Within PBEsol, tetragonal Er₂Ni₂Sn [#127] is found to have a mass density of 10.23 g/cm3 and a N(EF) of 0.60 per eV per atom. IrCuPt4 [I422] was studied in MS-PBEl, where its average volume per atom equals 15 Å³ per atom.